- MgScNb2N4 [P2/m]: r2SCAN elastic constant (C44) 164 GPa, elastic constant (C55) 162 GPa, elastic constant (C66) 158 GPa, elastic constant (C15) -36.3 GPa, elastic constant (C25) 37.5 GPa, elastic constant (C35) -1.2 GPa
- Cr₅C₂ [C2/c, monoclinic]: r2SCAN elastic constant (C44) 184 GPa, elastic constant (C55) 174 GPa, elastic constant (C66) 89.0 GPa, elastic constant (C15) -20.4 GPa, elastic constant (C25) 5.6 GPa, elastic constant (C35) -7.7 GPa
- Zn₃InAlSe₆ [R3, rhombohedral]: r²SCAN+rVV10 and r²SCAN elastic constant (C15) -0.1 GPa
- A15 chromium metal: r2SCAN elastic constant (C11) 537 GPa, elastic constant (C12) 144 GPa, elastic constant (C44) 90.0 GPa
- KNd(SO₄)₂ [P-1, triclinic]: r2SCAN elastic constant (C44) 34.5 GPa, elastic constant (C55) 29.4 GPa, elastic constant (C66) 30.5 GPa, elastic constant (C14) -10.1 GPa, elastic constant (C15) 5.2 GPa, elastic constant (C16) -2.2 GPa
- L21 Ni₂ZnGe: r2SCAN elastic constant (C11) 196 GPa, elastic constant (C12) 168 GPa, elastic constant (C44) 85.0 GPa
- CoMn₂Se₄ [C2/m, monoclinic]: r2SCAN elastic constant (C11) 112 GPa, elastic constant (C12) 52.1 GPa, elastic constant (C13) 50.1 GPa, elastic constant (C22) 121 GPa, elastic constant (C23) 52.0 GPa, elastic constant (C33) 118 GPa
- Mg₂Sc₃TiS₈ [R-3m, rhombohedral]: r2SCAN elastic constant (C11) 123 GPa, elastic constant (C12) 61.9 GPa, elastic constant (C13) 49.4 GPa, elastic constant (C33) 127 GPa, elastic constant (C44) 25.6 GPa, elastic constant (C14) 10.1 GPa
- La₄Mn₆O₁₉ [I23, cubic]: r²SCAN+U elastic constant (C11) 270 GPa, elastic constant (C12) 90.6 GPa, elastic constant (C44) 67.8 GPa
- CuCr(PO4)2 [P21/m]: r²SCAN+U elastic constant (C11) 165 GPa, elastic constant (C12) 24.2 GPa, elastic constant (C13) 55.4 GPa, elastic constant (C22) 170 GPa, elastic constant (C23) 22.7 GPa, elastic constant (C33) 174 GPa
- Zr2Co3Sn2 [R3m]: r2SCAN elastic constant (C11) 233 GPa, elastic constant (C12) 92.6 GPa, elastic constant (C13) 79.4 GPa, elastic constant (C33) 236 GPa, elastic constant (C44) 78.0 GPa, elastic constant (C14) -4.5 GPa
- TaSiP [P4/nmm, tetragonal]: r2SCAN elastic constant (C11) 335 GPa, elastic constant (C12) 103 GPa, elastic constant (C13) 89.2 GPa, elastic constant (C33) 438 GPa, elastic constant (C44) 86.8 GPa, elastic constant (C66) 160 GPa
- YSi₃N₅ [P2₁2₁2₁, orthorhombic]: r2SCAN elastic constant (C11) 346 GPa, elastic constant (C12) 103 GPa, elastic constant (C13) 93.2 GPa, elastic constant (C22) 348 GPa, elastic constant (C23) 107 GPa, elastic constant (C33) 248 GPa
- C₇H₆N₂ [P2₁, monoclinic]: r²SCAN+rVV10 elastic constant (C46) -1.9 GPa
- AgMgSe₂ [P4/mmm, tetragonal]: r2SCAN elastic constant (C11) 121 GPa, elastic constant (C12) 58.9 GPa, elastic constant (C13) 38.8 GPa, elastic constant (C33) 142 GPa, elastic constant (C44) 25.7 GPa, elastic constant (C66) 44.0 GPa
- Ga2S3 [Cm]: r²SCAN+rVV10 and r²SCAN elastic constant (C11) 29.1 GPa, elastic constant (C12) 18.6 GPa, elastic constant (C13) 18.3 GPa, elastic constant (C22) 107 GPa, elastic constant (C23) 10.7 GPa, elastic constant (C33) 60.0 GPa
- RbNb₄Br₁₁ [Pmma, orthorhombic]: r²SCAN+rVV10 elastic constant (C44) 6.8 GPa, elastic constant (C55) 13.0 GPa, elastic constant (C66) 28.2 GPa
- Sm2Te3 [Pnma]: r²SCAN+rVV10 elastic constant (C11) 107 GPa, elastic constant (C12) 37.4 GPa, elastic constant (C13) 40.7 GPa, elastic constant (C22) 97.5 GPa, elastic constant (C23) 38.5 GPa, elastic constant (C33) 77.7 GPa
- MnV₂Te₆ [C2/m, monoclinic]: r²SCAN+rVV10 elastic constant (C44) 20.5 GPa, elastic constant (C55) 11.6 GPa, elastic constant (C66) 25.1 GPa, elastic constant (C15) 2.6 GPa, elastic constant (C25) 3.4 GPa, elastic constant (C35) 9.1 GPa
- Mg₃Pt₄Sn [I4/mmm, tetragonal]: r2SCAN elastic constant (C11) 219 GPa, elastic constant (C12) 103 GPa, elastic constant (C13) 121 GPa, elastic constant (C33) 193 GPa, elastic constant (C44) 79.8 GPa, elastic constant (C66) 86.0 GPa
- Sr₈In₂Ga [C2/m, monoclinic]: r2SCAN elastic constant (C44) 18.8 GPa, elastic constant (C55) 9.9 GPa, elastic constant (C66) 18.2 GPa, elastic constant (C15) -4.7 GPa, elastic constant (C25) 0.8 GPa, elastic constant (C35) -0.2 GPa
- BaSr2Fe2N4 [Immm]: r2SCAN (remark: elastically unstable) elastic constant (C44) -22.9 GPa, elastic constant (C55) 21.6 GPa, elastic constant (C66) 27.1 GPa
- Sr₂MnTiO₅ [Ima2, orthorhombic]: r²SCAN+U elastic constant (C44) 63.6 GPa, elastic constant (C55) 63.1 GPa, elastic constant (C66) 67.6 GPa
- CaY₂InN [P4/mmm, tetragonal]: r2SCAN elastic constant (C11) 169 GPa, elastic constant (C12) 49.5 GPa, elastic constant (C13) 35.0 GPa, elastic constant (C33) 148 GPa, elastic constant (C44) 65.6 GPa, elastic constant (C66) 77.1 GPa
- Ag₆ScF₁₂ [R-3, rhombohedral]: r2SCAN elastic constant (C15) -2.1 GPa
- CrHfTe₄ [P2/m, monoclinic]: r²SCAN+rVV10 elastic constant (C46) 5.9 GPa
- Y₄MgAl₂ [R-3m, rhombohedral]: r2SCAN elastic constant (C11) 93.2 GPa, elastic constant (C12) 44.1 GPa, elastic constant (C13) 22.0 GPa, elastic constant (C33) 98.0 GPa, elastic constant (C44) 32.1 GPa, elastic constant (C14) -3.6 GPa
- Cu6Al [R-3]: r2SCAN elastic constant (C15) -44.8 GPa
- MgHf₂Ni₉ [P4/mmm, tetragonal]: r2SCAN elastic constant (C11) 267 GPa, elastic constant (C12) 140 GPa, elastic constant (C13) 137 GPa, elastic constant (C33) 259 GPa, elastic constant (C44) 118 GPa, elastic constant (C66) 118 GPa
- rubidium hydrogen sulfide [P2₁/m, monoclinic]: r²SCAN+rVV10 elastic constant (C44) 1.9 GPa, elastic constant (C55) 4.5 GPa, elastic constant (C66) 18.0 GPa, elastic constant (C15) -0.2 GPa, elastic constant (C25) -1.2 GPa, elastic constant (C35) -5.2 GPa
- Nb2WMo8 [C2/m]: r2SCAN elastic constant (C44) 95.0 GPa, elastic constant (C55) 105 GPa, elastic constant (C66) 96.0 GPa, elastic constant (C15) -20.5 GPa, elastic constant (C25) 1.7 GPa, elastic constant (C35) 19.8 GPa
- BaCu₂Te₂ [Pnma, orthorhombic]: r²SCAN+rVV10 elastic constant (C11) 73.3 GPa, elastic constant (C12) 37.8 GPa, elastic constant (C13) 41.7 GPa, elastic constant (C22) 97.4 GPa, elastic constant (C23) 34.8 GPa, elastic constant (C33) 101 GPa